Calculated properties

HSE06 gives MgCd3Te2Se2 (space group Cmm2) an average nearest-neighbor distance around Se (CN = 4) of 2.669 angstrom.

r²SCAN predicts that Hg8SeS3Te4 (space group C2) has an average nearest-neighbor distance around Se (CN = 4) of 2.688 angstrom and an average nearest-neighbor distance around S (CN = 4) of 2.597 angstrom.